When Zn(OH)$_2$·H$_2$O [Cc] is calculated with r²SCAN, the highest piezoelectric coupling k² for thickness-longitudinal vibration is 7.1 %, the maximum longitudinal piezoelectric strain coefficient is 9.2 pC/N, the maximum longitudinal piezoelectric stress coefficient is 0.50 C m⁻², the largest transverse piezoelectric stress coefficient e$_{31}$,f of a film clamped in plane is 0.37 C m⁻², the maximum longitudinal piezoelectric voltage coefficient is 175.6 mV m/N and the max. harvester FoM e$_{31}$,f²/ε is 2.7 GPa.